r2SCAN gives monoclinic AgFeI4 (silver iron iodide) [C2, monoclinic] a largest atomic spin magnetic moment of 3.649 μ_B. r2SCAN predicts that triclinic TlCr5Se8 (thallium chromium selenide) [P-1, triclinic] has a largest atomic spin magnetic moment of 3.070 μ_B.